Calculated properties

r²SCAN+rVV10 run on δ-Ni2Si(001) on a β-K2SO4(010) substrate finished: shortest nearest-neighbor distance across the interface = 2.05 angstrom, interface dipole (ID) = 1.96 eV
r²SCAN+rVV10 run on P63/mmc NbSe2(0001) on Pmn21 Ag3AsS4(110) finished: shortest nearest-neighbor distance across the interface = 2.68 angstrom, interface dipole (ID) = 0.0555 eV